[r2SCAN+U] Li₃Ni₂SbO₆ in C2/m: E_above_hull = 0.0 meV atom⁻¹, calculated density = 5.27 g/cm³, formation energy per atom including spin-orbit coupling = -1.833 eV per atom
[r2SCAN+U+rVV10] Co(SO4)2 in C2/m: E_above_hull = 150 meV atom⁻¹, calculated density = 3.12 g/cm³
[r²SCAN] K₂B₆H₆ (potassium hexahydro-closo-hexaborate) in Fm-3m: E_above_hull = 33 meV atom⁻¹, E_coh per atom = 4.13 eV per atom, calculated density = 1.46 g/cm³
[r2SCAN+rVV10] Ni₂FeSe₆ in C2/m: E_above_hull = 42 meV atom⁻¹, E_coh per atom = 3.74 eV per atom, calculated density = 6.44 g/cm³
[r2SCAN+rVV10] C₄H₁₄Na₂O₉S₄ in Pc: E_above_hull = 80 meV atom⁻¹, E_coh per atom = 4.02 eV per atom, calculated density = 1.89 g/cm³
[r2SCAN+U] Cs₃Np₂OCl₁₀ in C2/m: E_above_hull = 13 meV atom⁻¹, calculated density = 3.70 g/cm³
[r2SCAN+U+rVV10] TlMoH₂Br₈ in P-1: E_above_hull = 92 meV atom⁻¹, calculated density = 4.64 g/cm³, formation energy per atom including spin-orbit coupling = -0.474 eV per atom
[r2SCAN+U] Tl₂NiVF₆ in Fm-3m: E_above_hull = 47 meV atom⁻¹, calculated density = 7.40 g/cm³, formation energy per atom including spin-orbit coupling = -2.352 eV per atom
[r²SCAN] Na₂CdPuS₄ in P2/m: E_above_hull = 34 meV atom⁻¹, E_coh per atom = 3.73 eV per atom, calculated density = 4.96 g/cm³, formation energy per atom including spin-orbit coupling = -1.446 eV per atom
[r2SCAN+rVV10] K₅V₂S₆ in C2/c: E_above_hull = 7 meV atom⁻¹, E_coh per atom = 3.90 eV per atom, calculated density = 2.17 g/cm³
[r2SCAN+rVV10] FrAcPo₂ in R-3m: E_above_hull = 0.0 meV atom⁻¹, calculated density = 7.32 g/cm³, formation energy per atom including spin-orbit coupling = -1.402 eV per atom
[r²SCAN] BaSrY₄O₈ in Pmc2₁: E_above_hull = 4 meV atom⁻¹, E_coh per atom = 6.68 eV per atom, calculated density = 5.56 g/cm³
[r²SCAN] NaOsF₆ in Fm-3m: E_above_hull = 7 meV atom⁻¹, E_coh per atom = 4.15 eV per atom, calculated density = 3.79 g/cm³, formation energy per atom including spin-orbit coupling = -2.348 eV per atom
[r2SCAN+U] Li₂Fe₂NpO₆ in C2/m: E_above_hull = 133 meV atom⁻¹, calculated density = 6.16 g/cm³, formation energy per atom including spin-orbit coupling = -2.341 eV per atom
[r²SCAN] Mn₂GeTe₂F₂ in P-4m2: E_above_hull = 260 meV atom⁻¹, E_coh per atom = 3.55 eV per atom, calculated density = 5.58 g/cm³, formation energy per atom including spin-orbit coupling = -1.168 eV per atom
[r²SCAN] LiScHfO₄ in Imma: E_above_hull = 80 meV atom⁻¹, E_coh per atom = 6.74 eV per atom, calculated density = 5.61 g/cm³, formation energy per atom including spin-orbit coupling = -3.404 eV per atom
[r²SCAN] Cd₃BeO₄ in Pmn2₁: E_above_hull = 107 meV atom⁻¹, E_coh per atom = 3.88 eV per atom, calculated density = 6.46 g/cm³
[r2SCAN+U+rVV10] CoHF3 in P21/c: E_above_hull = 35 meV atom⁻¹, calculated density = 3.75 g/cm³
[r2SCAN+U] CaCoPoO₅ in C2/c: E_above_hull = 106 meV atom⁻¹, calculated density = 5.74 g/cm³, formation energy per atom including spin-orbit coupling = -1.520 eV per atom
[r2SCAN+rVV10] C₁₄H₁₃AgClN₅O₄ in P2₁/m: E_above_hull = 510 meV atom⁻¹, E_coh per atom = 4.67 eV per atom, calculated density = 1.95 g/cm³
[r2SCAN+rVV10] Cs₅Nb₂S₄Br₉ in Immm: E_above_hull = 0.0 meV atom⁻¹, E_coh per atom = 3.70 eV per atom, calculated density = 4.19 g/cm³
[r2SCAN+U] Pb₂CoPoO₆ in P-1: E_above_hull = 141 meV atom⁻¹, calculated density = 9.45 g/cm³, formation energy per atom including spin-orbit coupling = -0.966 eV per atom
[r²SCAN] La₂MgNbO₆ in P2₁/c: E_above_hull = 32 meV atom⁻¹, E_coh per atom = 6.64 eV per atom, calculated density = 6.35 g/cm³
[r2SCAN+rVV10] Cs₃Cd₂Br₃Cl₄ in Immm: E_above_hull = 24 meV atom⁻¹, E_coh per atom = 3.00 eV per atom, calculated density = 4.19 g/cm³